First-principles data

According to r²SCAN+U+rVV10 and HSE06, NH4Ni(HCO2)Cl2 (C2/c, monoclinic) has a largest ωLO among the polar modes of 3422 1/cm.
According to r²SCAN, Hg3O2Cl2 (P21/c) has a largest ωLO among the polar modes of 565 1/cm.
At the r²SCAN and r²SCAN+rVV10 level, BaCuAsS4 (I-4, tetragonal) shows a largest ωLO among the polar modes of 389 1/cm.
According to r²SCAN, Cu2MgTiS4 (I-42m, tetragonal) has a largest ωLO among the polar modes of 454 1/cm.
According to r²SCAN and PBEsol+U, Ag2NiGeS4 (P1, triclinic) has a largest ωLO among the polar modes of 386 1/cm.
According to r²SCAN, Ca2P2O7·2H2O (P-1, triclinic) has a largest ωLO among the polar modes of 3493 1/cm.
According to r²SCAN, SrCaMgSi2O7 (P21, monoclinic) has a largest ωLO among the polar modes of 1086 1/cm.
According to r²SCAN, bromapatite (Ca5(PO4)3Br) has a largest ωLO among the polar modes of 1122 1/cm.
According to r²SCAN, SrLa2Ta2N6 (I4/mmm, tetragonal) has a largest ωLO among the polar modes of 844 1/cm.
According to r²SCAN+U and HSE06, WMoF6 (R-3, rhombohedral) has a largest ωLO among the polar modes of 619 1/cm.
According to r²SCAN, ZnSbF5 (P21/c, monoclinic) has a largest ωLO among the polar modes of 571 1/cm.
According to r²SCAN and HSE06, SrCaCuO3 (Imm2, orthorhombic) has a largest ωLO among the polar modes of 660 1/cm.